DFT results

Task: estimate the DFT-r2SCAN result for Pt2AuAl [P4/mmm] (remark: doubtful).
Answer: mean magnitude of the group velocity on the Fermi surface 4.903 10⁵ m/s